DFT results

crystal	symmetry	functional	result
BeZn₂SeTe₂	Imm2	r2SCAN meta-GGA	volume of the conventional unit cell 293.6 Å³; number of formula units Z 2
K₂Na₂ZnP₂	R3̄m	r2SCAN+rVV10	volume of the conventional unit cell (hexagonal axes, 21 atoms) 613.8 Å³
Mn₃CoRh₂As₃	Amm2	r2SCAN meta-GGA	volume of the conventional unit cell (18 atoms) 260.1 Å³
CdZnS2	I-42d	HSE06 hybrid DFT	volume of the conventional unit cell 360.2 Å³; number of formula units Z 4; volume per atom 22.51 Å³
zinc thiogallate	Cm	rev-vdW-DF2	volume of the conventional unit cell (Z = 2) 282.8 Å³
Ca₂Au₂O₃	Pmma	r2SCAN meta-GGA	volume of the conventional unit cell (Z = 2) 219.9 Å³
Pt₄Au	R3̄m	DFT-LDA	volume of the conventional unit cell (hexagonal axes) 227.8 Å³; number of atoms in the cell 15
LaLuF₆	P2/m	SCAN	volume of the conventional unit cell (Z = 1) 122.1 Å³
PbCu₂S₂	Pnma	r2SCAN+rVV10	volume of the conventional unit cell (Z = 4) 357.0 Å³; volume per atom 17.85 Å³
nitratine (sodium nitrate)	R3̄c	GGA-PBEsol	volume of the conventional unit cell (hexagonal axes, 30 atoms) 372.2 Å³
UCoGa₅	P4/mmm	r2SCAN meta-GGA	volume of the conventional unit cell (7 atoms) 120.0 Å³
CaRuSb₂Te₆	P2/m	r2SCAN meta-GGA	volume of the conventional unit cell (Z = 8) 2559 Å³; volume per atom 31.99 Å³
K2NiF4-type Sr₂MoO₄	-	SevenNet-l3i5 (machine-learned potential)	volume of the conventional unit cell 209.9 Å³; number of formula units Z 2
Ti₂SnB₂	P6̄m2	r2SCAN meta-GGA	volume of the conventional unit cell (Z = 1) 63.95 Å³; volume per atom 12.79 Å³
TaNbS₃	Cmc2₁	r2SCAN meta-GGA	volume of the conventional unit cell 736.8 Å³; number of atoms in the cell 40
Sb₃AlGa₂P₂As₄	Cm	GGA-PBEsol	volume of the conventional unit cell 564.3 Å³; number of atoms in the cell 24